First-principles data

With r2SCAN meta-GGA, we obtain for Pt5TaMg4 [No. 123] a unit cell volume of 156.2 Å³ and a number of formula units Z of 1.
Calculations on Mg7CaO8 [No. 156] with optB88-vdW yield a unit-cell volume (Z = 1) of 205.6 Å³.
Calculations on SiC [No. 44] with GFN1-xTB (tight binding) yield a cell volume (Z = 6) of 154.4 Å³.
Calculations on Mo2CrCN2 [No. 187] with r2SCAN meta-GGA yield a volume of the unit cell (Z = 1) of 57.02 Å³.
Calculations on GeSi9C2 [No. 8] with DFT (PBEsol) yield a volume of the unit cell of 393.8 Å³ and a number of formula units Z of 2.
Calculations on Co4Cu5Ni [P2/m] with DFT (PBEsol) yield a unit cell volume (Z = 1) of 109.0 Å³ and a volume per atom of 10.90 Å³.
Calculations on RhRb3Cl5F [No. 8] with DFT (PBEsol) yield a cell volume of 631.1 Å³ and a number of formula units Z of 2.
With r2SCAN meta-GGA, we obtain for Pt6CoGe [No. 69] a unit-cell volume (32 atoms) of 474.9 Å³ and a volume per atom of 14.84 Å³.
With r2SCAN meta-GGA, we obtain for ZnRhSr2N [No. 123] a cell volume V (5 atoms) of 110.4 Å³.
Calculations on perovskite CrInO3 with r2SCAN+U yield a unit cell volume of 210.4 Å³ and a number of formula units Z of 4.
Calculations on GaIn6Sb7 [No. 146] with SevenNet-0+D3(BJ) (machine-learned potential) yield a volume of the unit cell (hexagonal axes, 42 atoms) of 1433 Å³ and a volume per atom of 34.11 Å³.
Calculations on SrHfP2O8 [P-3] with r2SCAN meta-GGA yield a unit cell volume of 165.9 Å³ and a number of atoms in the cell of 12.